* Cs2KCrF6 (Fm-3m): r2SCAN+rVV10 volume of the conventional unit cell (40 atoms) 709.0 Å³
* LaCu2Si2 (Fmmm): MACE-MPA-0 (machine-learned potential) volume of the conventional unit cell 345.3 Å³, number of atoms in the cell 20